Computed values

Task: estimate the r²SCAN result for Sc3Se3S in I4132, no. 214.
Answer: bulk modulus K 63 GPa

Q: What does r²SCAN give for Co10As3 in P63/mmc?
A: The bulk modulus K is 111 GPa.